{"compound": "MgPd₂Te", "space_group": "No. 123", "method": "DFT (r2SCAN)", "mean Bader basin volume (Mg) [Å³]": 5.8, "mean Bader basin volume (Pd) [Å³]": 20.3, "mean Bader basin volume (Te) [Å³]": 24.1}
{"compound": "(NH₄)₂ReCl₆", "space_group": "No. 225", "method": "r2SCAN+rVV10", "mean Bader basin volume (N) [Å³]": 14.7, "mean Bader basin volume (H) [Å³]": 2.8, "mean Bader basin volume (Re) [Å³]": 13.2, "mean Bader basin volume (Cl) [Å³]": 28.0}
{"compound": "RbAl(SO₄)₂", "space_group": "No. 12", "method": "DFT (r2SCAN)", "mean Bader basin volume (Rb) [Å³]": 26.0, "mean Bader basin volume (Al) [Å³]": 3.2, "mean Bader basin volume (S) [Å³]": 3.4, "mean Bader basin volume (O) [Å³]": 15.3}
{"compound": "SrSeO3", "space_group": "P21/m", "method": "DFT (r2SCAN)", "mean Bader basin volume (Sr) [Å³]": 17.0, "mean Bader basin volume (Se) [Å³]": 13.6, "mean Bader basin volume (O) [Å³]": 15.3}
{"compound": "CaSnGeO₅", "space_group": "No. 15", "method": "DFT (r2SCAN)", "mean Bader basin volume (Ca) [Å³]": 12.3, "mean Bader basin volume (Sn) [Å³]": 9.7, "mean Bader basin volume (Ge) [Å³]": 7.8, "mean Bader basin volume (O) [Å³]": 14.6}
{"compound": "Y₃CuTe₂", "space_group": "No. 12", "method": "r2SCAN+rVV10", "mean Bader basin volume (Y) [Å³]": 17.3, "mean Bader basin volume (Cu) [Å³]": 32.0, "mean Bader basin volume (Te) [Å³]": 39.7}
{"compound": "ScZrRu", "space_group": "No. 63", "method": "DFT (r2SCAN)", "mean Bader basin volume (Sc) [Å³]": 11.2, "mean Bader basin volume (Zr) [Å³]": 19.7, "mean Bader basin volume (Ru) [Å³]": 26.4}
{"compound": "MnZrSe₄", "space_group": "No. 12", "method": "r2SCAN+rVV10", "mean Bader basin volume (Mn) [Å³]": 10.6, "mean Bader basin volume (Zr) [Å³]": 13.1, "mean Bader basin volume (Se) [Å³]": 29.3}
{"compound": "Fe₃O₄", "space_group": "No. 10", "method": "r2SCAN+U", "mean Bader basin volume (Fe) [Å³]": 8.8, "mean Bader basin volume (O) [Å³]": 12.4}
{"compound": "ThRe₄P₂", "space_group": "No. 65", "method": "DFT (r2SCAN)", "mean Bader basin volume (Th) [Å³]": 20.1, "mean Bader basin volume (Re) [Å³]": 15.5, "mean Bader basin volume (P) [Å³]": 15.7}
{"compound": "Ca₃BiBr₃", "space_group": "No. 221", "method": "r2SCAN+rVV10", "mean Bader basin volume (Ca) [Å³]": 14.8, "mean Bader basin volume (Bi) [Å³]": 52.8, "mean Bader basin volume (Br) [Å³]": 42.7}
{"compound": "Y₆Cu₅Zn", "space_group": "No. 65", "method": "DFT (r2SCAN)", "mean Bader basin volume (Y) [Å³]": 16.9, "mean Bader basin volume (Cu) [Å³]": 25.2, "mean Bader basin volume (Zn) [Å³]": 25.6}
{"compound": "LiGdUF8", "space_group": "I-4", "method": "r2SCAN+U", "mean Bader basin volume (Li) [Å³]": 3.2, "mean Bader basin volume (Gd) [Å³]": 13.8, "mean Bader basin volume (U) [Å³]": 15.7, "mean Bader basin volume (F) [Å³]": 15.3}
{"compound": "Ti₂FeNiIr₂In₂", "space_group": "No. 115", "method": "DFT (r2SCAN)", "mean Bader basin volume (Ti) [Å³]": 9.7, "mean Bader basin volume (Fe) [Å³]": 13.5, "mean Bader basin volume (Ni) [Å³]": 13.8, "mean Bader basin volume (Ir) [Å³]": 22.1, "mean Bader basin volume (In) [Å³]": 15.1}
{"compound": "RbAg₅S₃", "space_group": "No. 190", "method": "DFT (r2SCAN)", "mean Bader basin volume (Rb) [Å³]": 26.5, "mean Bader basin volume (Ag) [Å³]": 21.5, "mean Bader basin volume (S) [Å³]": 26.1}
{"compound": "Y₅RuIn₄", "space_group": "No. 123", "method": "DFT (r2SCAN)", "mean Bader basin volume (Y) [Å³]": 17.6, "mean Bader basin volume (Ru) [Å³]": 28.3, "mean Bader basin volume (In) [Å³]": 33.6}
{"compound": "Ca₃Ni₆GaB₂", "space_group": "No. 166", "method": "DFT (r2SCAN)", "mean Bader basin volume (Ca) [Å³]": 12.6, "mean Bader basin volume (Ni) [Å³]": 15.0, "mean Bader basin volume (Ga) [Å³]": 19.4, "mean Bader basin volume (B) [Å³]": 8.3}
{"compound": "La₂RhCu₃Ge₄", "space_group": "No. 115", "method": "DFT (r2SCAN)", "mean Bader basin volume (La) [Å³]": 21.3, "mean Bader basin volume (Rh) [Å³]": 19.8, "mean Bader basin volume (Cu) [Å³]": 14.8, "mean Bader basin volume (Ge) [Å³]": 19.0}
{"compound": "ZrCrSi", "space_group": "Pnma", "method": "DFT (r2SCAN)", "mean Bader basin volume (Zr) [Å³]": 14.7, "mean Bader basin volume (Cr) [Å³]": 13.7, "mean Bader basin volume (Si) [Å³]": 20.9}
{"compound": "HfTi₅Sn₃", "space_group": "No. 193", "method": "DFT (r2SCAN)", "mean Bader basin volume (Hf) [Å³]": 17.8, "mean Bader basin volume (Ti) [Å³]": 13.6, "mean Bader basin volume (Sn) [Å³]": 27.7}
{"compound": "In₄Sn₂Bi", "space_group": "No. 166", "method": "DFT (r2SCAN)", "mean Bader basin volume (In) [Å³]": 26.4, "mean Bader basin volume (Sn) [Å³]": 28.3, "mean Bader basin volume (Bi) [Å³]": 31.1}
{"compound": "Cu3Au3Zn2", "space_group": "Immm", "method": "DFT (r2SCAN)", "mean Bader basin volume (Cu) [Å³]": 11.6, "mean Bader basin volume (Au) [Å³]": 18.8, "mean Bader basin volume (Zn) [Å³]": 11.8}
{"compound": "YFe₄In", "space_group": "No. 216", "method": "DFT (r2SCAN)", "mean Bader basin volume (Y) [Å³]": 14.4, "mean Bader basin volume (Fe) [Å³]": 15.1, "mean Bader basin volume (In) [Å³]": 20.6}
{"compound": "ZnBe₂Se₃", "space_group": "No. 9", "method": "DFT (r2SCAN)", "mean Bader basin volume (Zn) [Å³]": 14.0, "mean Bader basin volume (Be) [Å³]": 2.4, "mean Bader basin volume (Se) [Å³]": 31.5}